Simulation summary

At the r²SCAN level, KCu<sub>2</sub>TaS<sub>4</sub> in #40 shows a magnetic moment of 0.00 μB per formula unit. According to r²SCAN, Li<sub>4</sub>CoRuO<sub>6</sub> in #5 has a magnetic moment of 0.00 μB per formula unit. According to vdW-DF-cx, rutile-type MnF<sub>2</sub> (remark: in its own antiferromagnetic order) has a magnetic moment of 0.00 μB per formula unit. At the r2SCAN+U+rVV10 level, VO<sub>2</sub>(OH) in #14 shows a magnetic moment of 0.00 μB per formula unit. At the r²SCAN level, LiTl4F5 in I4/m shows a magnetic moment of 0.00 μB per formula unit. According to rVV10+SOC, TiVTaS<sub>6</sub> in #156 (remark: another spin order may be lower) has a magnetic moment of 1.00 μB per formula unit. At the r²SCAN level, Fe<sub>2</sub>Ru<sub>4</sub>InGa in #123 (remark: another spin order may be lower) shows a magnetic moment of 6.90 μB per formula unit. According to r2SCAN+D4, BiSb2S2 in C2/m has a magnetic moment of 0.00 μB per formula unit. According to r²SCAN, LaNbO3 in Pma2 has a magnetic moment of 0.00 μB per formula unit. At the r2SCAN+D4 level, HfGeTe<sub>4</sub> in #36 shows a magnetic moment of 0.00 μB per formula unit. According to GGA-PBE, RuNbO4 in Cmmm has a magnetic moment of 1.01 μB per formula unit. At the r2SCAN+rVV10 level, Cs<sub>2</sub>CrS<sub>2</sub>F<sub>4</sub> in #12 shows a magnetic moment of 0.00 μB per formula unit. At the r²SCAN level, Ta2Co2RuIrZn2 in P-4m2 shows a magnetic moment of 0.07 μB per formula unit. At the r²SCAN level, Ni3SbAs in Pnma shows a magnetic moment of 0.00 μB per formula unit. At the r2SCAN+U level, LiNi<sub>16</sub>IrO<sub>18</sub> in #162 shows a magnetic moment of 0.00 μB per formula unit. According to r2SCAN+U, Ni<sub>4</sub>OF<sub>6</sub> in #127 has a magnetic moment of 0.00 μB per formula unit. According to r2SCAN+rVV10, K3Ce3UTe8 in R-3m has a magnetic moment of 0.00 μB per formula unit. At the GGA-PBE level, Lu<sub>2</sub>O<sub>3</sub> in #51 shows a magnetic moment of 0.00 μB per formula unit. According to r2SCANh, Zn8HfTi7N16 in P1 has a magnetic moment of 0.00 μB per formula unit. At the HSE level, ZrTiVN<sub>3</sub> in #149 (remark: another spin order may be lower) shows a magnetic moment of 2.00 μB per formula unit. At the r2SCAN+rVV10 level, AlSi<sub>2</sub>Bi in #1 shows a magnetic moment of 0.00 μB per formula unit. At the HSE level, Be2AsN3 in Cmc21 shows a magnetic moment of 0.00 μB per formula unit. According to r²SCAN, Tl₂EuP₄O₁₂ in I4̄ has a magnetic moment of 7.00 μB per formula unit. According to HSE, BaI<sub>2</sub> in #136 has a magnetic moment of 0.00 μB per formula unit.